Simulation summary

ordered InSb0.25As0.75 (P-43m) / DFT (PBE) / unit cell volume (8 atoms) 250.3 Å³
scandium gallium nitride Sc2GaN3 (Cmc2_1) / DFT (PBEsol) / cell volume V 298.3 Å³ / number of atoms in the cell 24 / volume per atom 12.43 Å³